Computed values

1. Nb6Mo5Mn (Immm, #71): r²SCAN (remark: metallic, and in good metals electrons carry most of the heat) B/G ratio 2.44, vl 5.70 km s⁻¹, S-wave velocity VS 2.93 km s⁻¹, average acoustic velocity 3.28 km s⁻¹, Debye temperature 384 K, minimum lattice thermal conductivity κ_min 0.99 W m-1 K-1
2. Ga3Al2AsSb4 (Imm2, #44): optB88-vdW (remark: doubtful: it includes the strain energy of another functional's geometry) formation energy -0.23 eV/atom
3. Ni5SnAs2 (Immm, #71): optB86b-vdW (remark: doubtful: it includes the strain energy of another functional's geometry) formation energy -0.25 eV/atom
4. film of P63/mmc Pt2Si3(0001) on Ia-3 Lu2O3(110): r2SCAN+rVV10 (remark: this method failed a lab check: work of separation) work of separation per unit area 1.77 J/m2
5. epsilon-Ag2V4O11, interstitial vanadium: r2SCAN with HSE06 band edges (remark: further charges may be stable) (5+/4+) thermodynamic transition level above the valence band edge 1.21 eV, (4+/3+) thermodynamic transition level above the valence band edge 1.45 eV
6. CaScPt2Zn (I-4m2, #119): r²SCAN calcium 3d density of states at the Fermi energy per eV per calcium atom 0.24, scandium 3d density of states at the Fermi energy per eV per scandium atom 0.67, platinum 5d density of states at the Fermi energy per eV per platinum atom 0.11, zinc 3d density of states at the Fermi energy per eV per zinc atom 0.009
7. ordered zinc-blende SiGe, Br(i) diffusion, singly negative: CCSD(T) embedded in RPA+ (remark: The program warned of gap_may_close; not checked against measurements) 3D migration barrier 1.32 eV
8. AuInSn (F-43m, #216): LDA frequency of the lowest Γ-point optical mode (negative values denote imaginary frequencies) 118.9 cm-1